Computed values

formula; symmetry; theory; intensity reflection coefficient at 450 nm [%]; intensity reflection coefficient at 550 nm [%]; intensity reflection coefficient at 633 nm [%]; intensity reflection coefficient at 650 nm [%]
YRhIn intermetallic; #62; DFT-r2SCAN; 58; 53; 50; 50
YbPuRu₂ intermetallic; #166; DFT-r2SCAN; 54; 52; 51; 51
Rh₅In₃ intermetallic; #65; DFT-r2SCAN; 54; 56; 62; 62
Sc₂Ir₂Ga₃Ge (scandium iridium gallium germanide); #8; DFT-r2SCAN; 46; 48; 56; 57
Pd3PtAg4; Immm; DFT-r2SCAN; 54; 59; 63; 64
Pd₃AuSn intermetallic; #63; DFT-r2SCAN; 50; 56; 61; 62
W₂Mo₃Si₃ (tungsten molybdenum silicide); #72; DFT-r2SCAN; 56; 53; 55; 56
Sc₄GeSe₂S; #10; DFT-r2SCAN; 31; 37; 33; 32
CaRhCuSi₂ (calcium rhodium copper silicide); #119; DFT-r2SCAN; 35; 50; 65; 67
HfTi₂GaC (hafnium titanium gallium carbide); #123; DFT-r2SCAN; 56; 51; 45; 44
Y3Pt4Si2; C2/m; DFT-r2SCAN; 41; 46; 55; 57
BaCaCuAl intermetallic; #160; r2SCAN+rVV10; 58; 68; 69; 69
ScCu2Si3; C2/m; DFT-r2SCAN; 56; 55; 56; 56
ordered Ga₀.₂₅Al₀.₇₅; #139; DFT-r2SCAN; 92; 91; 90; 89
Sr₄Pd₅ZnP₆ (strontium palladium zinc phosphide); #71; DFT-r2SCAN; 39; 38; 40; 40
Ca3IrAg2; Cmmm; DFT-r2SCAN; 54; 64; 68; 68
Hf6In2N; Fm-3m; DFT-r2SCAN; 47; 47; 49; 51
Cr₄MnAl intermetallic; #123; DFT-r2SCAN; 48; 47; 48; 49
In2Nb3Se4S2; P-6m2; r2SCAN+rVV10; 45; 42; 38; 38
Sc₃NiC₄ (scandium nickel carbide); #71; DFT-r2SCAN; 36; 43; 46; 46
ordered ScSb₀.₅P₀.₅; #194; DFT-r2SCAN; 49; 41; 39; 38
ThNbC₂ (thorium niobium carbide); #62; DFT-r2SCAN; 44; 44; 44; 43
ScZrPd₂Zn₂ intermetallic; #164; DFT-r2SCAN; 48; 54; 53; 55
YMg₂Au₄Sn intermetallic; #166; DFT-r2SCAN; 66; 63; 63; 62
Ca₂IrPd₃Si₄ (calcium iridium palladium silicide); #115; DFT-r2SCAN; 50; 61; 62; 63
Ca₂Pt₃Au₄ intermetallic; #69; DFT-r2SCAN; 56; 58; 59; 61
Cu₂Se₃ (copper selenide); #43; DFT-r2SCAN; 41; 40; 43; 43
V4MoRu; P4/mmm; DFT-r2SCAN; 61; 61; 60; 60
YPS; #129; DFT-r2SCAN; 22; 44; 55; 56
Mg4PtGa3; Pmm2; DFT-r2SCAN; 66; 73; 72; 71
Sr₂CuGa intermetallic; #11; DFT-r2SCAN; 41; 45; 57; 58
Sr₂MnCrO₆ (strontium manganese chromium oxide); #123; r2SCAN+U; 28; 25; 22; 23